First-principles data

* Cu2SiO3(141) surface in #44, terminated by 2 O, with Cu beneath and, on the other side, O-terminated, with Cu beneath: r2SCAN mean direction-averaged surface stress (tensile positive) 0.2 N/m